First-principles data

Formula; Functional; Binding energy [meV/Å²]; Spacing [Å]; Interface dipole [eV]
PtSeS on PdS2; r²SCAN+rVV10; 16.11; 3.159; 0.193
vertical Mo0.5W0.5S2/MoSSe heterostructure of monolayers; r²SCAN+rVV10; 17.8; 3.50; 0.0389